DFT results

Task: estimate the DFT (r2SCAN) result for CaAg3O4 (space group #223).
Answer: E_above_hull 12 meV atom⁻¹, cohesive energy Ec 3.72 eV atom⁻¹, DOS at EF 0.35 per eV per atom, bare Sommerfeld coefficient 6.56 mJ/(mol K²) and ρ_calc 6.64 g/cm³